1. monoclinic Cs8O3Br2 (space group C2/m): r2SCAN+rVV10 nearest neighbours (Cs–O) 2.78 Å, nearest neighbours (Cs–Br) 3.58 Å
2. Mg4AgAl (space group I422): r2SCAN nearest neighbours (Ag–Al) 2.67 Å, nearest neighbours (Mg–Ag) 2.88 Å
3. La5Ge3 (space group I4/mcm): r2SCAN nearest neighbours (Ge–Ge) 2.92 Å, nearest neighbours (La–Ge) 3.12 Å
4. orthorhombic BiCu3O2(SeO3)2Br (space group Pmmn): r2SCAN+U+rVV10 nearest neighbours (Se–O) 1.69 Å, nearest neighbours (Cu–O) 1.93 Å, nearest neighbours (Bi–O) 2.26 Å, nearest neighbours (Cu–Br) 3.09 Å
5. CoP3O9 (space group P-1): r2SCAN+U nearest neighbours (P–O) 1.44 Å, nearest neighbours (Co–O) 1.88 Å
6. Hf2Cu2Ga3 (space group Cmcm): r2SCAN nearest neighbours (Cu–Ga) 2.37 Å, nearest neighbours (Hf–Ga) 2.83 Å
7. triclinic C18H16AuCl2N2P (space group P-1): r2SCAN+rVV10 nearest neighbours (Au–P) 2.22 Å, nearest neighbours (Au–Cl) 2.32 Å
8. orthorhombic MgZrIn (space group Amm2): r2SCAN nearest neighbours (Mg–In) 2.97 Å, nearest neighbours (Zr–In) 3.01 Å
9. SnP2O6 (space group P21/c): r2SCAN+rVV10 nearest neighbours (P–O) 1.48 Å, nearest neighbours (Sn–O) 2.15 Å
10. LiTiTe2 (space group P-3m1): r2SCAN nearest neighbours (Ti–Te) 2.83 Å, nearest neighbours (Li–Te) 2.93 Å
11. monoclinic C18H8S6 (space group P21/c): r2SCAN+rVV10 nearest neighbours (C–H) 1.08 Å, nearest neighbours (C–C) 1.35 Å, nearest neighbours (C–S) 1.72 Å
12. orthorhombic LiPuHfS4 (space group Imma): r2SCAN nearest neighbours (Li–S) 2.46 Å, nearest neighbours (Hf–S) 2.54 Å, nearest neighbours (Pu–S) 2.76 Å